According to r2SCAN+rVV10, C₂₀H₄₀N₄P₂ in P-1, No. 2 has an energy above the convex hull of 126 meV per atom, a cohesive energy per atom of 4.27 eV atom⁻¹ and a mass density of 1.20 g/cc.

According to r²SCAN, PrV₂O₆(IO₃) in Pbcm, No. 57 (remark: 4f levels left out) has an energy above the convex hull of 0.0 meV per atom, a mass density of 4.59 g/cc and a DFT+SOC formation energy of -2.229 eV atom⁻¹.